First-principles data

We ran r2SCAN+D4 on C2NS2Br3 (Cm) and found that its unit cell volume is 406.7 Å³ and its number of formula units Z is 2.

We ran r2SCAN+rVV10 on Rb3AuSn4 (Pmmn) and found that its unit cell volume (Z = 2) is 613.4 Å³.

When TiSn2O4 (P4_2/mbc) is calculated with hybrid DFT (HSE06), the unit cell volume is 431.2 Å³ and the number of formula units Z is 4.

We ran DFT (r2SCAN) on CsMg(BF4)3 (R-3) and found that its unit cell volume (hexagonal axes, 102 atoms) is 1648 Å³.

We ran DFT-PBEsol on strontium gallate (SrGa2O4) (Fd-3m) and found that its unit cell volume is 702.9 Å³, its number of atoms in the cell is 56 and its volume per atom is 12.55 Å³.

We ran DFT (r2SCAN) on TiHfCN (R3m) and found that its unit cell volume (hexagonal axes) is 131.7 Å³ and its number of formula units Z is 3.

We ran PBE+D4 on potassium thioantimonate (K3SbS4) (I-43m) and found that its unit cell volume (Z = 2) is 459.0 Å³ and its volume per atom is 28.69 Å³.

We ran r2SCAN+rVV10 on Au7Cu (Fmmm) and found that its unit cell volume is 531.2 Å³ and its number of atoms in the cell is 32.

We ran DFT (r2SCAN) on Ti2GaSi (Amm2) and found that its unit cell volume is 124.4 Å³, its number of formula units Z is 2 and its volume per atom is 15.55 Å³.

When Bi2MgTe4 (R-3m) is calculated with r2SCAN+rVV10, the unit cell volume (hexagonal axes) is 684.2 Å³ and the number of formula units Z is 3.

We ran hybrid DFT (HSE06) on MgAl2Se4 (P-42m) and found that its unit cell volume is 176.9 Å³ and its number of atoms in the cell is 7.

We ran r2SCAN+U+rVV10 on Fe2Ge2O3Cl8 (P-3) and found that its unit cell volume is 411.1 Å³, its number of atoms in the cell is 15 and its volume per atom is 27.41 Å³.

When Cs3RbCd2Sn2Te8 (P222) is calculated with DFT-PBEsol, the unit cell volume (16 atoms) is 595.0 Å³ and the volume per atom is 37.19 Å³.

We ran DFT-PBE on HfSi2O6 (C222) and found that its unit cell volume (18 atoms) is 307.9 Å³.

When CrTi3Te8 (R-3m) is calculated with r2SCAN+rVV10, the unit cell volume (hexagonal axes) is 1005 Å³, the number of formula units Z is 3 and the volume per atom is 27.93 Å³.

When In2TeS (P3m1) is calculated with PBE+D3(BJ), the unit cell volume (8 atoms) is 244.5 Å³ and the volume per atom is 30.56 Å³.